Simulation summary

With r²SCAN, we obtain for Ca₃Ni₂Sn₃ in Cmcm a calculated VBM–CBM gap of 0.00 eV.
Calculations on LaAuGa₂ in R-3m (+1.5% biaxial strain in the (0001) plane) with r²SCAN yield an out-of-plane strain normal to (0001) of -1.517 %.